Simulation summary

Pb2ZrNbO6 (P4mm, #99) by MACE-MPA-0 (machine-learned potential) → cell volume 148.6 Å³, number of atoms in the cell 10
Li5Cl4Br (I4/mmm, #139) by r²SCAN+rVV10 → unit-cell volume (20 atoms) 343.9 Å³, volume per atom 17.20 Å³
YBiIrSe5 (P21/m, #11) by r²SCAN+rVV10 → unit cell volume 1590 Å³, number of atoms in the cell 64, volume per atom 24.84 Å³
LaCuO3 (Ama2) by MACE-MPA-0 (machine-learned potential) → conventional cell volume (20 atoms) 285.6 Å³
ScInAl2O6 (R3, #146) by SevenNet-l3i5 (machine-learned potential) → cell volume (hexagonal axes, Z = 3) 309.2 Å³
Co2BeGa (Fm-3m, #225) by DFT (LDA) → unit cell volume (16 atoms) 158.4 Å³
PbHg2STe2 (P3m1, #156) by MACE-MPA-0 (machine-learned potential) → unit cell volume (Z = 1) 220.8 Å³
RbKVSb (Pbcm, #57) by DFT (PBE) → unit cell volume 616.5 Å³, number of atoms in the cell 16